With optB86b-vdW, we obtain for YAuSn (P6_3mc) a unit cell volume (Z = 2) of 139.4 Å³.

Calculations on zinc-blende FeN (F-43m) with DFT (PBE) (remark: doubtful) yield a unit cell volume (8 atoms) of 76.77 Å³.

With r2SCAN meta-GGA, we obtain for CdZn3O4 (Pmn2_1) a unit cell volume of 205.1 Å³ and a number of formula units Z of 2.

Calculations on tetragonal Zn2TiO4 with DFT (PBEsol) yield a unit cell volume of 301.3 Å³, a number of formula units Z of 4 and a volume per atom of 10.76 Å³.

Calculations on Rb2LaInTe4 (P2/m) with SevenNet-0 (machine-learned potential) yield a unit cell volume of 317.3 Å³, a number of atoms in the cell of 8 and a volume per atom of 39.67 Å³.

Calculations on MnPbSeTe (Pmn2_1) with r2SCAN+rVV10 (remark: not the ground state) yield a unit cell volume of 238.5 Å³, a number of atoms in the cell of 8 and a volume per atom of 29.81 Å³.

With HSE06 hybrid DFT, we obtain for Cs2TlInS4 (C2) a unit cell volume of 598.6 Å³ and a number of formula units Z of 2.

With r2SCAN+D3(BJ)+SOC, we obtain for ZrNbSb (I4/mmm) a unit cell volume of 250.0 Å³ and a number of formula units Z of 4.